According to r2SCAN, hexagonal Al3Ga2Ba3 (space group P6_3/mmc) has a B_0 of 39 GPa.

At the r2SCAN level, triclinic MnLaN3 (space group P-1) shows a formation enthalpy of -0.87 eV atom⁻¹.